Simulation summary

Compound	Space group	Method	Volume [Å³/atom]
monoclinic Ir2Rh6Cr	C2/m, No. 12	r2SCAN	13.7
RbKHg2BiSb	P3m1	r²SCAN+rVV10	35.6